Simulation summary

When Ca3Ta2O8 [C2/c] is calculated with r2SCAN, the unit cell volume is 729.6 Å³, the number of atoms in the cell is 52 and the volume per atom is 14.03 Å³.
When NbTi4ZrNaSi10As2 [Pmm2, no. 25] is calculated with r2SCAN, the unit cell volume is 308.6 Å³ and the number of formula units Z is 1.
We ran r2SCAN on V3Hf2Si [R-3m, no. 166] and found that its unit cell volume (hexagonal axes) is 292.9 Å³, its number of formula units Z is 3 and its volume per atom is 16.27 Å³.
When Cu5In3O4 [C2/m, no. 12] is calculated with PBEsol, the unit cell volume is 388.7 Å³ and the number of atoms in the cell is 24.